At the r2SCAN level, Sr$_2$Fe$_3$O$_3$Se$_2$ (Pbam) shows a shear modulus of 43.0 GPa, a Young's modulus of 110 GPa, a Poisson ratio of 0.28, a density of 5.76 g/cm³, a hydrostatic bulk modulus of 78.3 GPa and a universal anisotropy index of 0.87.
According to r2SCAN, La2Ru2Sn2N (C2/m) has a states at Fermi level with spin-orbit coupling of 0.50 per eV per atom.
According to r²SCAN + spin-orbit coupling, MgCdZn$_2$Te$_4$ (I$\bar{4}$2m) has a undoped conductivity over relaxation time (a, 900 K) of 0.00021 ×10¹⁸ per Ω m s and a undoped conductivity over relaxation time (c, 900 K) of 0.00019 ×10¹⁸ per Ω m s.
At the r2SCAN level, the (11$\bar{2}$2) face of HfTa$_2$ (P6$_3$/mmc) shows a surface energy of 2.15 J/m2.